DFT results

| Compound | Space group | Functional | Result |
|---|---|---|---|
| YMgAg4 | C2/m | DFT (r2SCAN) | shear modulus 26.8 GPa; Young's modulus 72.3 GPa; Poisson ratio 0.35; density 7.67 g/cm³; hydrostatic bulk modulus 77.6 GPa; universal anisotropy index 2.2 |
| YMgPd | P-62m | DFT (r2SCAN) | shear modulus 18.2 GPa; Young's modulus 50.5 GPa; Poisson ratio 0.39; density 5.61 g/cm³; hydrostatic bulk modulus 75.9 GPa; universal anisotropy index 0.23 |
| PdP3 | Im-3 | DFT (r2SCAN) | shear modulus 58 GPa; Young's modulus 150 GPa |
| Sr₉O₇ | P3̄m1, #164 | r2SCAN+rVV10 | shear modulus 22 GPa; Young's modulus 59 GPa |
| Hf₃CSb | Cmcm, #63 | DFT (r2SCAN) | shear modulus 84.6 GPa; Young's modulus 214 GPa; Poisson ratio 0.27; density 12.4 g/cm³; hydrostatic bulk modulus 150 GPa; universal anisotropy index 0.61 |
| BaMg₆Sn₂ | P4/mmm, #123 | DFT (r2SCAN) | shear modulus 25.6 GPa; Young's modulus 63.3 GPa; Poisson ratio 0.23; density 3.61 g/cm³; hydrostatic bulk modulus 39.7 GPa; universal anisotropy index 0.60 |
| Ca₂PdZn₂ | Immm, #71 | DFT (r2SCAN) | shear modulus 22 GPa; Young's modulus 58 GPa |
| Mg₄NiRh | I422, #97 | DFT (r2SCAN) | shear modulus 31.7 GPa; Young's modulus 82.5 GPa; Poisson ratio 0.30; density 4.07 g/cm³; hydrostatic bulk modulus 68.6 GPa; universal anisotropy index 0.75 |
| FeC₃O₃S | P1̄, #2 | r2SCAN+rVV10 | shear modulus 5 GPa; Young's modulus 14 GPa |
| HfZrC | P3m1, #156 | DFT (r2SCAN) | shear modulus 58.7 GPa; Young's modulus 154 GPa; Poisson ratio 0.31; density 9.20 g/cm³; hydrostatic bulk modulus 135 GPa; universal anisotropy index 7.4 |
| Y₅Rh₂Te | I4/mcm, #140 | DFT (r2SCAN) | shear modulus 19.3 GPa; Young's modulus 52.6 GPa; Poisson ratio 0.36; density 6.36 g/cm³; hydrostatic bulk modulus 63.0 GPa; universal anisotropy index 2.2 |
| Tb₃OsB₇ | Cmcm, #63 | DFT (r2SCAN) | shear modulus 153 GPa; Young's modulus 359 GPa |
| Y₄CTe₂Se | P2/m, #10 | DFT (r2SCAN) | shear modulus 50.6 GPa; Young's modulus 125 GPa; Poisson ratio 0.23; density 5.90 g/cm³; hydrostatic bulk modulus 77.3 GPa; universal anisotropy index 0.34 |
| Sc₂GaSb | Cmcm, #63 | DFT (r2SCAN) | shear modulus 43.8 GPa; Young's modulus 109 GPa; Poisson ratio 0.24; density 5.12 g/cm³; hydrostatic bulk modulus 71.0 GPa; universal anisotropy index 0.78 |
| PrRhSi₂ | Cmcm, #63 | DFT (r2SCAN) | shear modulus 51.8 GPa; Young's modulus 137 GPa; Poisson ratio 0.32; density 6.60 g/cm³; hydrostatic bulk modulus 124 GPa; universal anisotropy index 0.15 |
| Bi3O5 | C2/m | DFT (r2SCAN) | shear modulus 28.4 GPa; Young's modulus 74.0 GPa; Poisson ratio 0.30; density 9.05 g/cm³; hydrostatic bulk modulus 57.7 GPa; universal anisotropy index 16 |